Simulation summary

glassy Al<sub>0.42</sub>Y<sub>0.33</sub>Hf<sub>0.25</sub>O<sub>1.63</sub> was studied in r²SCAN+rVV10 (remark: a learned potential made the glass), where its Cahill–Pohl κ<sub>min</sub> at 300 K equals 1.0 W m-1 K-1, its Cahill-Pohl minimum thermal conductivity at high temperature equals 1.2 W m-1 K-1, its longitudinal acoustic velocity equals 5.50 km s⁻¹ and its transverse elastic wave velocity equals 2.95 km s⁻¹.
Within r²SCAN+rVV10, CsNa<sub>2</sub>TeCl [No. 63] is found to have an atomic volume of 33.5 A^3/atom.
TaAu4 [I4/mmm] was studied in r2SCAN, where its ε″ (interband, 0.5 eV) equals 26, its ε″ (interband, 0.75 eV) equals 28, its ε″ (interband, 1 eV) equals 34, its ε″ (interband, 1.25 eV) equals 40, its ε″ (interband, 1.5 eV) equals 28 and its ε″ (interband, 2 eV) equals 13.
orthorhombic perovskite PrRhO<sub>3</sub> (at 600 K) was studied in r2SCAN, where its 100 × F<sub>cubic</sub>/F<sub>harmonic</sub> at classical thermal displacements equals 23, its percent 4-phonon contribution to τ⁻¹ of heat-carrying phonons equals 14 and its percentage of κ<sub>lat</sub> carried by phonon coherences equals 13.